Computed values

r2SCAN+rVV10 predicts that Rb2GdTbS4 (P-3m1) has an electron mass (in the ab plane) of 0.61 m_e and an electron mass (along c) of 0.69 m_e.

r2SCAN+rVV10 gives In2Te5(I) an electron mass (normal to the bc plane) of 0.18 m_e, an electron mass (along c) of 0.39 m_e and an electron mass (along b) of 0.98 m_e.

r2SCAN+rVV10 gives ghiaraite (CaCl2·4H2O) an electron mass (at 5° from the normal to the ac plane) of 0.42 m_e, an electron mass (at 3° from a) of 0.45 m_e and an electron mass (at 6° from c) of 0.47 m_e.